Computed values

Experimentally, PtO2 (P-3m1) has a density of 10.2 g/cm³. With r²SCAN, we obtain for beta-platinum(IV) oxide (Pnnm) a ρ$_{calc}$ of 11.73 g/cm^3, an energy relative to competing phases of -171 meV/atom and an E$_{coh}$ of 4.41 eV/atom.

Calculations on Li$_{2}$SiTe$_{4}$Zn (I$\bar{4}$2m) with r2SCAN+rVV10 yield a compression modulus of 34 GPa.

With r²SCAN, we obtain for O$_{6}$PmRa$_{2}$Sb (Fm$\bar{3}$m) (remark: 4f levels left out) a ΔE$_{hull}$ of 0.0 meV/atom, a ρ$_{calc}$ of 8.38 g/cm^3 and a formation energy with SOC of -2.809 eV/atom.

Calculations on SbSe$_{3}$Y (P2$_{1}$/m) (at 300 K) with r2SCAN+rVV10 yield a κ$_{L}$,a of 3.1 W/m-K, a b-direction phonon thermal conductivity k$_{ph}$ of 5.5 W/m-K and a κ$_{ph}$ ∥ c of 0.84 W/m-K.

Calculations on BaI$_{6}$RbU (P$\bar{3}$1c) with r2SCAN+U yield an electric field gradient V$_{zz}$ at Rb of 0.37 ×10²¹ V/m², an electric field gradient asymmetry η at the rubidium nucleus of 0.00, a magnitude of C$_{Q}$(Rb) of 1.21 MHz, a highest Rb NQR frequency of 0.603 MHz, an electric field gradient V$_{zz}$ at Ba of 2.39 ×10²¹ V/m² and an electric field gradient asymmetry η at the barium nucleus of 0.00.

Calculations on a neutral H interstitial (H$_\text{i}$) in NiPd$_{7}$ (Fm$\bar{3}$m) (32-atom cell, Ni-rich) with r2SCAN+rVV10 yield a defect formation energy of -0.06 eV.

Calculations on CoNb$_{2}$S$_{6}$ (P$\bar{1}$) with r2SCAN+rVV10 yield a mean force-constant self-term for Co of 200 N/m, a mean force-constant self-term for Nb of 272 N/m and a mean force-constant self-term for S of 157 N/m.

Calculations on Cu4TiTe3S (Cm) with PET-OMAD-S (machine-learned potential) yield a Hill shear modulus of 27.86 GPa, an isotropic Young's modulus in the Voigt–Reuss–Hill (VRH) scheme of 73.06 GPa, a highest Γ-point phonon frequency of the simulation cell of 385.1 1/cm, a mixing energy relative to Cu$_{4}$TiS$_{4}$ and Cu$_{4}$TiTe$_{4}$ in the I$\bar{4}$2m structure of 9.666 meV/atom, a Poisson's ratio (Hill) of 0.311 and a v$_{L}$ (polycrystal) of 4.048 km s⁻¹.

With r2SCAN with spin–orbit coupling, we obtain for Ag$_{3}$PTe$_{4}$ (Pmn2$_{1}$) (remark: The undoped crystal's own electrons and holes change the coefficient by 10 μV/K or more up to 10¹⁸ per cm³ at 300 K, up to 10¹⁹ at 600 K and up to 10²⁰ at 900 K, and the second set's often at heavier doping and lower temperature too. Those values hang on the gap, and on giving electrons and holes the same relaxation time. r2SCAN usually makes a gap too narrow. HSE06 gives these bands a gap of 0.52 eV) an intrinsic thermopower at 600 K of -13 μV/K and an intrinsic thermopower at 900 K of 5 μV/K.

Calculations on YMoGe (Pnma) with r²SCAN yield an absorptive part of the interband relative permittivity at 0.5 eV of 29, an absorptive part of the interband relative permittivity at 0.75 eV of 25, an absorptive part of the interband relative permittivity at 1 eV of 29, an absorptive part of the interband relative permittivity at 1.25 eV of 24, an absorptive part of the interband relative permittivity at 1.5 eV of 19 and an absorptive part of the interband relative permittivity at 2 eV of 21.

Calculations on ordered Mg$_{0.5}$Cd$_{0.5}$Sc$_{2}$O (R$\bar{3}$m) (1 + 1 superlattice) with HSE yield a formation energy per atom of -1.56 eV/atom.

With r²SCAN, we obtain for O$_{9}$RhRu$_{2}$Sr$_{3}$ (P$\bar{3}$m1) an electric field gradient V$_{zz}$ at Rh of 0.38 ×10²¹ V/m², an electric field gradient asymmetry η at the rhodium nucleus of 0.00, an electric field gradient V$_{zz}$ at Ru of -0.22 ×10²¹ V/m², an electric field gradient asymmetry η at the ruthenium nucleus of 0.00, a magnitude of C$_{Q}$(Ru) of 2.48 MHz and a highest Ru NQR frequency of 0.744 MHz.